DFT results

InAl3N4 (space group #156), lattice fixed to that of InGa3N4 | PBEsol | frequency of the lowest Γ-point optical mode (negative values denote imaginary frequencies): 96.76 cm^-1